Computed values

## Nb9 O25 V1 (space group P4/n, #85)
r²SCAN+rVV10 results
net moment: 0.00 μB per formula unit

## Cd1 Lu6 O12 Sn1 (space group R3, #146)
HSE results
net moment: 0.00 μB per formula unit

## Mn3Co2PtNi2 (space group Fmmm)
HSE results
remark: doubtful: the cell isn't fully relaxed; another spin order may be lower
net moment: 17.96 μB per formula unit

## C4H6CoN14 (space group P-1, #2)
r²SCAN+rVV10 results
net moment: 0.00 μB per formula unit

## Ti4Ta3GaAlC6 (space group P2/m)
r²SCAN results
net moment: 0.00 μB per formula unit

## As1 In1 Mn1 O5 (space group P2_1/c, #14)
r²SCAN+U+rVV10 results
net moment: 0.00 μB per formula unit

## Ba1 Ca3 O4 (space group Pm-3m, #221)
r²SCAN results
net moment: 0.00 μB per formula unit

## Ge2 Ni1 Th1 (space group Cmcm, #63)
r²SCAN results
net moment: 0.00 μB per formula unit

## Ra2SrMoO6 (space group C2/m)
GGA-PBEsol results
net moment: 0.00 μB per formula unit

## Al2 Be1 Ni4 Si3 (space group P3m1, #156)
GGA-PBEsol results
net moment: 0.00 μB per formula unit

## Cd1 Cu2 O4 (space group Fddd, #70)
r²SCAN results
net moment: 0.00 μB per formula unit

## La3 N1 S3 (space group Pnma, #62)
r²SCAN results
net moment: 0.00 μB per formula unit

## O6 Ru1 Sr2 Zr1 (space group Fm-3m, #225)
mTASK results
net moment: 2.0 μB per formula unit

## Ca1 Co1 La1 O4 (space group P2_12_12_1, #19)
r²SCAN results
remark: another spin order may be lower
net moment: 2.00 μB per formula unit

## In1 Sb1 Te3 (space group R3m, #160)
HSE06+D3 results
net moment: 0.00 μB per formula unit

## O2 Rb1 Y1 (space group P6_3/mmc, #194)
r²SCAN results
net moment: 0.00 μB per formula unit

## In3 U1 (space group Pm-3m, #221)
r²SCAN results
net moment: 0.00 μB per formula unit

## Cr1 H6 In1 Sn1 (space group P-6m2, #187)
r²SCAN+rVV10 results
remark: another spin order may be lower
net moment: 1.00 μB per formula unit

## Fe1 Mn1 Ni3 Pd3 (space group P-4m2, #115)
GGA-PBEsol results
remark: another spin order may be lower
net moment: 9.68 μB per formula unit

## Br8 Ge1 Sb1 (space group P4_2/nnm, #134)
r²SCAN+rVV10 results
net moment: 0.00 μB per formula unit

## ZrMn4Al8 (space group I4/mmm)
r²SCAN results
net moment: 9.65 μB per formula unit

## CoPd3 (space group P4/mmm)
DFT-LDA results
net moment: 2.76 μB per formula unit

## Hf1 O4 V1 (space group Cmmm, #65)
r²SCAN+D3(BJ) results
remark: other calculations of this phase find no net moment
net moment: 1.00 μB per formula unit

## Re2O7 (space group P21/c)
r²SCAN results
net moment: 0.00 μB per formula unit